First-principles data

Crystal; Symmetry; System; Theory; Result
CuY6S4; Cmcm, no. 63; -; r2SCAN; "Bader volume averaged over Y sites 17.8 Å3; Bader volume averaged over Cu sites 36.2 Å3; Bader volume averaged over S sites 26.8 Å3"
Zn4ScLa; P6/mmm, no. 191; -; r2SCAN; atomic volume 20 Å^3/atom
Zn5IrTi2; Pbam, no. 55; -; r2SCAN; calculated band-gap energy 0.0 eV
cubic Laves phase Rh2Ho; -; -; r2SCAN; "interband ε2 at 3 eV 15; interband ε2 at 5 eV 7.6"
Sc2YLa; Cmmm, no. 65; -; r2SCAN; "Bader volume averaged over La sites 33.4 Å3; Bader volume averaged over Y sites 25.4 Å3; Bader volume averaged over Sc sites 29.5 Å3"
SrZrO3/PbZr0.5Ti0.5O3 on SrZrO3(001); -; -; a dielectric-dependent hybrid + SOC; "barrier height for holes going from SrZrO3 to PbZr0.5Ti0.5O3 -1.31 eV; calculated band gap of SrZrO3 5.93 eV; calculated band gap of PbZr0.5Ti0.5O3 3.13 eV"
Zr2CO6; P-1, no. 2; -; r2SCAN+rVV10; "crystallographic density Dx 4.33 g/cm^3; signed distance to the hull of all other phases (positive above) 45 meV per atom; cohesive energy 7.04 eV/atom"
VSb; Pnma; -; r2SCAN; atomic volume 21 Å^3/atom
HgxZn1−xTe (x = 0.743); F-43m, no. 216; randomly substituted solid solution; r2SCAN+rVV10; atomic volume 33 Å^3/atom
RhNb4; R-3m, no. 166; -; r2SCAN; "interband ε2 at 0.5 eV 107; interband ε2 at 0.75 eV 82; interband ε2 at 1 eV 64; interband ε2 at 1.25 eV 58; interband ε2 at 1.5 eV 53; interband ε2 at 2 eV 33"
CaBi2S4; R-3m; -; r2SCAN + SOC; "spin-splitting energy ΔE (VB) 0.00 meV; α (VB spin splitting) 0.00 eV Å; spin splitting ΔCB 0.00 meV; SOC-induced spin-splitting parameter α (conduction band) 0.00 eV Å"
Ni2RuZnN; P4/mmm; -; r2SCAN; magnetic moment 0.1 μB per atom